DFT results

Task: estimate the LDA result for In2Al4NSb5 in P3m1.
Answer: volume of the unit cell 322.0 Å³ and number of atoms in the cell 12

Q: What does r2SCAN give for NiRuGaAl in F-43m?
A: The conventional cell volume is 201.9 Å³, the number of atoms in the cell is 16 and the volume per atom is 12.62 Å³.